According to r²SCAN, TaMnCoGa (F-43m, no. 216) has a valence-band separation E<sub>v1</sub> − E<sub>v2</sub> of 0.00 eV. At the r²SCAN level, Na<sub>3</sub>PdIn<sub>3</sub>O<sub>8</sub> (R-3m, no. 166) shows a valence-band separation E<sub>v1</sub> − E<sub>v2</sub> of 0.00 eV. According to r²SCAN, La<sub>4</sub>Al<sub>6</sub>O<sub>15</sub> (C2/c, no. 15) has a valence-band separation E<sub>v1</sub> − E<sub>v2</sub> of 0.00 eV. According to r²SCAN, rhombohedral KZn2BO3Cl2 (R32) has a valence-band separation E<sub>v1</sub> − E<sub>v2</sub> of 0.40 eV. At the r²SCAN+rVV10 level, BiHgI (C2/m, no. 12) shows a valence-band separation E<sub>v1</sub> − E<sub>v2</sub> of 0.18 eV. According to r²SCAN+rVV10, CaPb<sub>4</sub>Se<sub>5</sub> (I4/mmm, no. 139) has a valence-band separation E<sub>v1</sub> − E<sub>v2</sub> of 0.03 eV. At the r²SCAN level, Rb<sub>2</sub>Y<sub>4</sub>Cu<sub>4</sub>S<sub>9</sub> (C2/m, no. 12) shows a valence-band separation E<sub>v1</sub> − E<sub>v2</sub> of 0.00 eV. According to r²SCAN+rVV10, C<sub>18</sub>H<sub>30</sub>Br<sub>2</sub>N<sub>6</sub>O<sub>8</sub> (P-1, no. 2) has a valence-band separation E<sub>v1</sub> − E<sub>v2</sub> of 0.00 eV. At the r²SCAN level, orthorhombic disilver chromate shows a valence-band separation E<sub>v1</sub> − E<sub>v2</sub> of 0.00 eV. According to r²SCAN+rVV10, Fr<sub>2</sub>SeCl<sub>6</sub> (Fm-3m, no. 225) has a valence-band separation E<sub>v1</sub> − E<sub>v2</sub> of 0.31 eV. According to r²SCAN, AgSbF<sub>4</sub> (I4<sub>1</sub>md, no. 109) has a valence-band separation E<sub>v1</sub> − E<sub>v2</sub> of 1.71 eV. According to r²SCAN, CaZnSbH (P3m1, no. 156) has a valence-band separation E<sub>v1</sub> − E<sub>v2</sub> of 0.00 eV. At the r²SCAN level, CaScH<sub>5</sub> (C2/c, no. 15) shows a valence-band separation E<sub>v1</sub> − E<sub>v2</sub> of 1.32 eV. According to r²SCAN+rVV10, Rb<sub>2</sub>B<sub>2</sub>Se<sub>7</sub> (C2/c, no. 15) has a valence-band separation E<sub>v1</sub> − E<sub>v2</sub> of 0.08 eV. At the r²SCAN+rVV10 level, Y3SeBr4Cl3 (P3m1) shows a valence-band separation E<sub>v1</sub> − E<sub>v2</sub> of 0.05 eV. At the r²SCAN level, Dy<sub>4</sub>O<sub>4</sub>Se<sub>3</sub> (Amm2, no. 38) shows a valence-band separation E<sub>v1</sub> − E<sub>v2</sub> of 0.21 eV. According to r²SCAN, Ca<sub>2</sub>PoF<sub>2</sub> (I4/mmm, no. 139) has a valence-band separation E<sub>v1</sub> − E<sub>v2</sub> of 1.87 eV. At the r²SCAN+rVV10 level, Cs2SiCl5F (I4mm) shows a valence-band separation E<sub>v1</sub> − E<sub>v2</sub> of 0.15 eV. According to r²SCAN, Pb<sub>2</sub>CuPaS<sub>5</sub> (Cmc2<sub>1</sub>, no. 36) has a valence-band separation E<sub>v1</sub> − E<sub>v2</sub> of 0.16 eV. At the r²SCAN level, Na3AsOS3 (Cmc21) shows a valence-band separation E<sub>v1</sub> − E<sub>v2</sub> of 0.00 eV. According to r²SCAN+rVV10, K<sub>2</sub>Hg<sub>3</sub>Te<sub>2</sub> (C2/m, no. 12) has a valence-band separation E<sub>v1</sub> − E<sub>v2</sub> of 0.16 eV. At the r²SCAN level, Na2NbO2(AsO4) (C2/c) shows a valence-band separation E<sub>v1</sub> − E<sub>v2</sub> of 0.00 eV. At the r²SCAN+rVV10 level, C<sub>8</sub>H<sub>16</sub>Cl<sub>3</sub>N<sub>4</sub>S<sub>2</sub>Sb (P-1, no. 2) shows a valence-band separation E<sub>v1</sub> − E<sub>v2</sub> of 0.17 eV. At the r²SCAN level, K2Pd(SO4)2 (P-1) shows a valence-band separation E<sub>v1</sub> − E<sub>v2</sub> of 0.09 eV.